Calculated properties

Formula; Space group; System; Method; Result
IrYB; P6̄m2, #187; -; r2SCAN; "unscreened intraband plasma energy 5.60 eV; smallest principal Drude plasma energy ħω_p 4.06 eV; lowest plasmon frequency 9.78 eV; percentage of solar radiation absorbed by an opaque slab 45 %; VLT (10 nm film) 36 %; spectral width of the hyperbolic regime 0.00 eV"
Mo₆LaSe₈ (101̄1) surface; R3̄, #148; terminated by a half-occupied layer of La, with Se beneath; r2SCAN; Δz of surface La (positive away from the slab center) -1.58 Å